DFT results

monoclinic HgWO4 (C2/c)
functional: r2SCAN
hole mass (at 19° from [101]): 0.71 m_e
hole mass (along b): 2.4 m_e
hole mass (at 23° from c): 2.4 m_e

Tl6PbCl8 (R-3)
functional: r2SCAN+rVV10
mean electron mass: 1.20 electron masses

film of Bi(0001) on YVO4(110)
functional: r2SCAN+rVV10
remark: this method failed a lab check: a work of adhesion's change between two substrates
work of separation: 0.25 J/m²
work of adhesion (at most twice the metal's surface energy): 0.25 J/m²
contact angle: 101 degrees

rhombohedral Pb2YPaS6 (R3)
functional: r2SCAN+SOC
r2SCAN gap with the coupling: 1.58 eV